DFT results

Ba4CoTi2O10 (Cmce); r2SCAN+U; electric field gradient (EFG) V<sub>zz</sub> at cobalt nuclei -14.0 ×10²¹ V/m²; electric field gradient asymmetry η at the cobalt nucleus 0.09; magnitude of e²qQ/h at the Co site 142 MHz; frequency of the uppermost Co NQR line 30.4 MHz; electric field gradient (EFG) V<sub>zz</sub> at titanium nuclei -0.48 ×10²¹ V/m²; electric field gradient asymmetry η at the titanium nucleus 0.80
AuSnSe (#62); r2SCAN+rVV10; electric field gradient (EFG) V<sub>zz</sub> at tin nuclei -25.9 ×10²¹ V/m²; electric field gradient asymmetry η at the tin nucleus 0.72; electric field gradient (EFG) V<sub>zz</sub> at selenium nuclei -6.52 ×10²¹ V/m²; electric field gradient asymmetry η at the selenium nucleus 0.35
YPSe2S2 (P-1); r2SCAN+rVV10; electric field gradient (EFG) V<sub>zz</sub> at yttrium nuclei -4.42 ×10²¹ V/m²; electric field gradient asymmetry η at the yttrium nucleus 0.74; electric field gradient (EFG) V<sub>zz</sub> at phosphorus nuclei -1.85 ×10²¹ V/m²; electric field gradient asymmetry η at the phosphorus nucleus 0.23
Ta<sub>4</sub>ZnGe (#124); r2SCAN meta-GGA; electric field gradient (EFG) V<sub>zz</sub> at tantalum nuclei 10.8 ×10²¹ V/m²; electric field gradient asymmetry η at the tantalum nucleus 0.37; magnitude of e²qQ/h at the Ta site 831 MHz; frequency of the uppermost Ta NQR line 176 MHz; electric field gradient (EFG) V<sub>zz</sub> at zinc nuclei 2.96 ×10²¹ V/m²; electric field gradient asymmetry η at the zinc nucleus 0.00
TlGeAsO<sub>6</sub> (#149); r2SCAN meta-GGA; electric field gradient (EFG) V<sub>zz</sub> at arsenic nuclei 1.68 ×10²¹ V/m²; electric field gradient asymmetry η at the arsenic nucleus 0.00; magnitude of e²qQ/h at the As site 12.6 MHz; frequency of the uppermost As NQR line 6.32 MHz; electric field gradient (EFG) V<sub>zz</sub> at oxygen nuclei -12.3 ×10²¹ V/m²; electric field gradient asymmetry η at the oxygen nucleus 0.45
Fe<sub>3</sub>Co<sub>2</sub>Ir<sub>3</sub> (#47); r2SCAN meta-GGA; electric field gradient (EFG) V<sub>zz</sub> at cobalt nuclei 0.91 ×10²¹ V/m²; electric field gradient asymmetry η at the cobalt nucleus 0.72; magnitude of e²qQ/h at the Co site 9.27 MHz; frequency of the uppermost Co NQR line 1.88 MHz
SnBrCl (Pnma); r2SCAN+rVV10; electric field gradient (EFG) V<sub>zz</sub> at tin nuclei -6.95 ×10²¹ V/m²; electric field gradient asymmetry η at the tin nucleus 0.56; electric field gradient (EFG) V<sub>zz</sub> at bromine nuclei -20.9 ×10²¹ V/m²; electric field gradient asymmetry η at the bromine nucleus 0.24; magnitude of e²qQ/h at the Br site 156 MHz; frequency of the uppermost Br NQR line 78.8 MHz
Sc<sub>2</sub>GeTe (#160); r2SCAN meta-GGA; electric field gradient (EFG) V<sub>zz</sub> at germanium nuclei 3.16 ×10²¹ V/m²; electric field gradient asymmetry η at the germanium nucleus 0.00; magnitude of e²qQ/h at the Ge site 15.0 MHz; frequency of the uppermost Ge NQR line 2.49 MHz; electric field gradient (EFG) V<sub>zz</sub> at tellurium nuclei 6.08 ×10²¹ V/m²; electric field gradient asymmetry η at the tellurium nucleus 0.00
Ti<sub>2</sub>CoGa<sub>2</sub> (#141); r2SCAN meta-GGA; electric field gradient (EFG) V<sub>zz</sub> at titanium nuclei 4.87 ×10²¹ V/m²; electric field gradient asymmetry η at the titanium nucleus 0.52; magnitude of e²qQ/h at the Ti site 29.1 MHz; frequency of the uppermost Ti NQR line 6.05 MHz; electric field gradient (EFG) V<sub>zz</sub> at cobalt nuclei 2.48 ×10²¹ V/m²; electric field gradient asymmetry η at the cobalt nucleus 0.00
C15H17NO (P21); r2SCAN+rVV10; electric field gradient (EFG) V<sub>zz</sub> at oxygen nuclei -13.4 ×10²¹ V/m²; electric field gradient asymmetry η at the oxygen nucleus 0.13; magnitude of e²qQ/h at the O site 8.32 MHz; frequency of the uppermost O NQR line 2.49 MHz; electric field gradient (EFG) V<sub>zz</sub> at nitrogen nuclei -8.97 ×10²¹ V/m²; electric field gradient asymmetry η at the nitrogen nucleus 0.19